Computed values

crystal; space group; case; method; result
CoY4; Fdd2, no. 43; -; r2SCAN meta-GGA; "worst-axis resistivity scaling figure of merit ρ_0 × λ 45.0 ×10⁻¹⁶ Ω m²; degree of spin polarization of the current 25 %"
Nb3Ta4; R-3m, no. 166; -; r2SCAN meta-GGA; "Im ε_inter at ħω = 0.5 eV 23; Im ε_inter at ħω = 0.75 eV 8.5; Im ε_inter at ħω = 1 eV 7.5; Im ε_inter at ħω = 1.25 eV 8.8; Im ε_inter at ħω = 1.5 eV 8.8; Im ε_inter at ħω = 2 eV 9.2"
TiMg3SrN4; Cm, no. 8; at 300 K; r2SCAN meta-GGA; "median mean free path of heat-carrying phonons 20 nm; median group velocity of heat-carrying phonons 3.3 km/s; median lifetime of the phonons responsible for heat conduction 6.7 ps"
Na2Ta4O11; R-3c; -; r2SCAN meta-GGA; "electron DOS effective mass 6.6 m_0; N_C (300 K) 4.3e+20 cm⁻³; energy separation to the next conduction band 0.00 eV; valence-band hole effective mass 3.8 m_0; m_h* (DOS) 5.8 m_0; valence band effective density of states N_v at room temperature 3.5e+20 cm⁻³"